## NaBiVCl6 [P-31c]
r2SCAN with spin–orbit coupling results
vanadium orbital moment m_orb for S ∥ c: -0.035 Bohr magnetons
m_orb(V) for M ∥ [1 1̄ 0]: -0.034 Bohr magnetons

## enargite-type copper(I) tetrathiophosphate
DFT-r2SCAN results
heat of formation: -0.37 eV per atom

## ReTe2 [P-1], sheet, 2 layers
r2SCAN+D3(BJ) results
energy of cleavage: 0.42 J/m²

## C₁₄H₈F₆N₂ [No. 14]
r2SCAN+rVV10 shifted to the HSE06 gap results
refractive index at 589 nm for light polarized at 51° to a: 1.71
refractive index n along [010] at λ = 589 nm: 1.94
refractive index at 35° from [001] at a wavelength of 589 nm: 2.04

## Fe2NiPt [I4/mmm]
DFT-r2SCAN results
shear modulus G: 76.4 GPa
Young modulus: 203 GPa
Poisson's ratio ν: 0.33
crystallographic density Dx: 12 g cm⁻³
incompressibility K: 200 GPa
A^U: 1.5

## MgCo [Fd-3m]
DFT-r2SCAN results
maximum local magnetic moment: 1.99 Bohr magnetons
saturation magnetisation μ_0M_s: 0.61 T
Fermi-level spin polarization magnitude: 51 %
ferromagnetic stabilization energy relative to the lowest competing magnetic order: 74 meV per magnetic atom

## C₆H₄F₈N₂O₆ [No. 2], ε = -1.5% along [100], all other strain components zero
HSE06+D3 results
calculated electronic band gap: 6.32 eV

## AuMn₄C₂As(112̄0) slab [No. 187], 7.4 Å thick film
DFT-r2SCAN results
E_vac − EF: 4.51 eV

## HgRb₂Cs₂Sb₂ [No. 166]
r2SCAN+rVV10 results
Rb quadrupolar coupling magnitude: 17.7 MHz
frequency of the uppermost Rb NQR line: 8.84 MHz
Vzz(Sb): 23.1 ×10²¹ V/m²
EFG asymmetry parameter η at the Sb site: 0.00
Sb quadrupolar coupling magnitude: 303 MHz
frequency of the uppermost Sb NQR line: 90.8 MHz

## zircon-type LuVO4 [I41/amd], +2.4% biaxial strain in the (001) plane, other dimensions held
r2SCAN+rVV10 results
calculated smallest valence-to-conduction band gap at the same k-point: 3.306 eV
measured: unstrained LuVO4 (I41/amd): band gap 3.8 eV (single crystal)

## orthorhombic barium metagermanate
DFT-r2SCAN results
temperature derivative of the conduction band minimum energy at room temperature without thermal expansion: -0.52 meV/K
CBM ZPR (fixed lattice): -198 meV
electron–phonon renormalisation of the conduction band minimum at room temperature with fixed lattice parameters: -296 meV

## BeRbF₃ [No. 19]
DFT-r2SCAN results
effective mass of holes in the b direction: 9.6 m_e
effective mass of holes in the a direction: 17 m_e
hole eff. mass (c direction): 28 m_e